Task: estimate the SevenNet-0 (machine-learned potential) result for YScCoNi (space group Pmc21) (remark: doubtful: it relaxed to a cell whose proportions differ from the given one's by over 8%).
Answer: conventional cell volume (Z = 2) 147.4 Å³ and volume per atom 18.43 Å³

Task: estimate the PBEsol result for YZn2Al3 (space group P6/mmm).
Answer: conventional cell volume (6 atoms) 106.1 Å³

Task: estimate the r2SCAN result for MgCa₂O₃ (space group P3̄m1).
Answer: conventional cell volume 73.50 Å³ and number of formula units Z 1

Q: What does r2SCAN give for neodymium orthoborate (space group Pnma)?
A: The conventional cell volume (20 atoms) is 234.8 Å³.

Q: What does r2SCAN give for L12 CrNi3 (space group Pm-3m)?
A: The conventional cell volume (Z = 1) is 43.93 Å³ and the volume per atom is 10.98 Å³.

Task: estimate the r2SCAN result for Ga₄O₅ (space group Pnma).
Answer: conventional cell volume 433.1 Å³ and number of atoms in the cell 36

Task: estimate the PET-OMat-S (machine-learned potential) result for divanadium nitride (space group Pnnm).
Answer: conventional cell volume (6 atoms) 63.19 Å³

Task: estimate the MACE-MPA-0 (machine-learned potential) result for Sn₂CdZnAs₄ (space group P1).
Answer: conventional cell volume 666.2 Å³ and number of formula units Z 3